| Formula | Symmetry | Method | Remark | Result |
|---|---|---|---|---|
| TiRhZn₂ | F4̄3m | r2SCAN meta-GGA | - | conventional cell volume 226.4 Å³; number of atoms in the cell 16 |
| CuBe₂AlS₄ | Pc | r2SCAN meta-GGA | - | conventional cell volume (Z = 2) 261.0 Å³ |
| Cd2TiGeO6 | R3 | SevenNet-0 (machine-learned potential) | - | conventional cell volume (hexagonal axes, 30 atoms) 362.4 Å³ |
| ordered SnS₀.₂₅Se₀.₇₅ | Cc | rVV10 | doubtful: the k-mesh, or the interpolation on it, may be too coarse | conventional cell volume 888.3 Å³; number of atoms in the cell 32; volume per atom 27.76 Å³ |
| BaY₂S₂ | I4/mmm | r2SCAN meta-GGA | - | conventional cell volume 292.4 Å³; number of formula units Z 2; volume per atom 29.24 Å³ |
| Zn₄Se₂STe | I4̄2m | DFT (PBEsol) | - | conventional cell volume 364.5 Å³; number of formula units Z 2; volume per atom 22.78 Å³ |
| Cs₂RbAgF₆ | Fm3̄m | MACE-MPA-0 (machine-learned potential) | - | conventional cell volume (40 atoms) 882.3 Å³; volume per atom 22.06 Å³ |
| ScCu₂AlO₄ | P3̄m1 | SevenNet-l3i5 (machine-learned potential) | - | conventional cell volume 92.98 Å³; number of atoms in the cell 8 |
| Be₁₆Si₁₅CAs₁₆P₁₆ | P1 | r²SCANh | - | conventional cell volume (64 atoms) 1113 Å³; volume per atom 17.39 Å³ |
| Na₂Ti₆O₁₃ | C2/m | r²SCAN+rVV10 | - | conventional cell volume (42 atoms) 507.4 Å³ |
| BiCuVO₆ | Pc | r²SCAN+rVV10 | - | conventional cell volume 202.5 Å³; number of atoms in the cell 18 |
| tetragonal TlInSe₂ | I4/mcm | r²SCAN+rVV10 | - | conventional cell volume 445.6 Å³; number of formula units Z 4 |